Computed values

At the r2SCAN meta-GGA level, TaWMoMn [F-43m] shows an energy above hull of 129 meV/atom, a cohesive energy of 6.19 eV/atom, a states at Fermi level of 0.31 per eV per atom, an unenhanced Sommerfeld coefficient of 2.92 mJ/(mol K²), a density of 14.33 g/cm³ and a formation energy with spin-orbit coupling of 0.005 eV/atom.